Computed values

InEu2SbO7 (Imma, #74)
functional: DFT-r2SCAN
5p orbital population per In atom (occupied states): 0.7
normalized first moment of the occupied In 5p projected density of states about the VBM: -3.34 eV
5s orbital population per Sb atom (occupied states): 0.7
normalized first moment of the occupied Sb 5s projected density of states about the VBM: -8.19 eV
5p orbital population per Sb atom (occupied states): 1.1
normalized first moment of the occupied Sb 5p projected density of states about the VBM: -4.91 eV

PbCaK2Br6 (P2_1/c, #14)
functional: r2SCAN+rVV10
3p orbital population per K atom (occupied states): 6.0
normalized first moment of the occupied K 3p projected density of states about the VBM: -12.02 eV
6s orbital population per Pb atom (occupied states): 2.0
normalized first moment of the occupied Pb 6s projected density of states about the VBM: -6.11 eV
6p orbital population per Pb atom (occupied states): 1.4
4p orbital population per Br atom (occupied states): 5.6